At the DFT (r2SCAN) level, Ca₂YRuO₆ (space group #14) shows a modulus of rigidity (G) of 75.3 GPa, an elastic modulus of 194 GPa, a Poisson's coefficient ν of 0.29, a volumetric mass density of 4.78 g/cc, a hydrostatic bulk modulus of 153 GPa and a universal elastic anisotropy index of 0.34.

At the DFT (r2SCAN) level, ZrAuZnSn (space group #47) shows a modulus of rigidity (G) of 51.9 GPa, an elastic modulus of 136 GPa, a Poisson's coefficient ν of 0.31, a volumetric mass density of 10.3 g/cc, a hydrostatic bulk modulus of 116 GPa and a universal elastic anisotropy index of 0.18.

According to DFT (r2SCAN), Ca3Ni2Ge4 (space group C2/m) has a modulus of rigidity (G) of 40.6 GPa, an elastic modulus of 102 GPa, a Poisson's coefficient ν of 0.25, a volumetric mass density of 4.96 g/cc, a hydrostatic bulk modulus of 67.7 GPa and a universal elastic anisotropy index of 0.46.

According to DFT (r2SCAN), Sc₆HfNb₅O₂₄ (space group #2) has a modulus of rigidity (G) of 63 GPa and an elastic modulus of 170 GPa.

According to DFT (r2SCAN), BaIn₂Ga₂ (space group #139) has a modulus of rigidity (G) of 18.6 GPa, an elastic modulus of 48.9 GPa, a Poisson's coefficient ν of 0.32, a volumetric mass density of 6.29 g/cc, a hydrostatic bulk modulus of 44.2 GPa and a universal elastic anisotropy index of 0.52.

According to DFT (r2SCAN), Sc₆FeCo₅ (space group #71) has a modulus of rigidity (G) of 58.4 GPa, an elastic modulus of 146 GPa, a Poisson's coefficient ν of 0.25, a volumetric mass density of 5.48 g/cc, a hydrostatic bulk modulus of 98.1 GPa and a universal elastic anisotropy index of 0.04.

According to DFT (r2SCAN), silver ferricyanide (Ag₃Fe(CN)₆) (space group #162) has a modulus of rigidity (G) of 10.2 GPa, an elastic modulus of 26.9 GPa, a Poisson's coefficient ν of 0.32, a volumetric mass density of 3.09 g/cc, a hydrostatic bulk modulus of 8.5 GPa and a universal elastic anisotropy index of 20.

At the DFT (r2SCAN) level, Ni₁₃Ga₉ (space group #12) shows a modulus of rigidity (G) of 73.8 GPa, an elastic modulus of 194 GPa, a Poisson's coefficient ν of 0.32, a volumetric mass density of 8.78 g/cc, a hydrostatic bulk modulus of 175 GPa and a universal elastic anisotropy index of 0.49.